HSE predicts that Cs2Ni2As2O3(AsO4)2 (P1) has a cell volume V of 355.7 Å³ and a number of formula units Z of 1.